Compound & Symmetry & Case & Method & Remark & Total spin magnetic moment of the cell [μB] & Maximum atom-resolved spin moment [μB] \\
\hline
HfSSe & P1 & As substituting for Se (site 1 of 5), 1 in 10 & PBEsol & doubtful & 0.195 & 0.072 \\